Formula & Symmetry & Theory & r2SCAN gap with SOC [eV] \\
\hline
orthorhombic copper scandium selenide CuScSe$_{2}$ & Pnma & r2SCAN + SOC & 1.04 \\
tetragonal ordered Cs$_{0.25}$K$_{0.25}$Na$_{0.5}$Li$_{3}$SiO$_{4}$ & I4/m & r2SCAN + SOC & 5.73 \\
orthorhombic strontium cadmium arsenide Sr$_{2}$CdAs$_{2}$ & Cmc2$_{1}$ & r2SCAN + SOC & 0.97 \\
triclinic C$_{12}$H$_{6}$F$_{2}$N$_{2}$O$_{2}$ & P-1 & r2SCAN + SOC & 3.09 \\
KAgTeCl6 & P312 & r2SCAN + SOC & 2.29 \\